Computed values

[OFR2] trigonal NaLiVF6 (P312): unit cell volume (Z = 1) = 99.78 Å³
[r2SCAN+U] tetragonal Pr2NiO4 (I4/mmm): volume of the unit cell (14 atoms) = 184.4 Å³